| crystal | space group | system | method | remark | result |
|---|---|---|---|---|---|
| Ho$_2$Te$_4$O$_{11}$ | C2/c, No. 15 | at 300 K | r²SCAN | - | median speed (heat carriers along the worst direction) 1.5 km/s; median lifetime (heat carriers along the worst direction) 14 ps |
| Sn$_6$PdSr$_2$ | P-3m1, No. 164 | Sn-119 Moessbauer spectrometry | r²SCAN | - | isomer shift against CaSnO3 or SnO2 (Sn) 2.33 mm/s; quadrupole splitting (Sn) 0.84 mm/s; field gradient Vzz (Sn) -9.18 ×10²¹ V/m²; field gradient's asymmetry (Sn) 0.83 |
| B$_3$PAsSb | P3m1, No. 156 | -2.25% biaxial strain in the (0001) plane, other dimensions held | PBEsol | without LO-TO splitting | highest zone-center phonon frequency 805 cm-1 |
| Sr2RhZn3Ge4 | P-4m2 | - | r²SCAN | - | elastic constant (C11) 99.9 GPa; elastic constant (C12) 46.2 GPa; elastic constant (C13) 62.5 GPa; elastic constant (C33) 110 GPa; elastic constant (C44) 38.1 GPa; elastic constant (C66) 26.8 GPa |
| Cr7Pb | I4/mmm | - | PBEsol | doubtful; without LO-TO splitting | highest zone-center phonon frequency 306 cm-1 |
| Ga$_6$PtCa | P4/mmm, No. 123 | - | r²SCAN+rVV10 | doubtful: it includes the strain energy of another functional's geometry | formation energy -0.52 eV/atom |
| monolayer WSSe stacked on monolayer PtSeTe | - | - | r²SCAN+rVV10 | - | binding energy 15.82 meV/Å²; spacing 3.704 Å; interface dipole 0.001 eV |
| In$_9$Pt$_2$Ba | P6/mmm, No. 191 | - | r²SCAN | - | interband ε2 (0.5 eV) 64; interband ε2 (0.75 eV) 70; interband ε2 (1 eV) 53; interband ε2 (1.25 eV) 46; interband ε2 (1.5 eV) 52; interband ε2 (2 eV) 25 |
| C2H6B2F2 | P-1 | gap: G0W0 | G₀W₀@r²SCAN | - | theoretical least direct gap by G0W0, before the exciton 7.35 eV |
| TaPu$_3$Rb$_3$Se$_8$ | R-3m, No. 166 | - | r²SCAN+rVV10 | - | states at Fermi level with spin-orbit coupling 0.36 per eV per atom |
| AgZrNO | P4/mmm | at 2.5 GPa | HSE06 | - | theoretical band gap 0.00 eV |
| m-zirconia | - | nearest-neighbor Hf$_\text{Zr}$–C$_\text{O}$ pair | HSE06 | - | transition level above valence band (+4/+3) 2.60 eV; transition level below conduction band (+4/+3) 2.61 eV; transition level above valence band (+3/+1) 2.94 eV; transition level below conduction band (+3/+1) 2.27 eV; transition level above valence band (+1/-2) 2.95 eV; transition level below conduction band (+1/-2) 2.25 eV |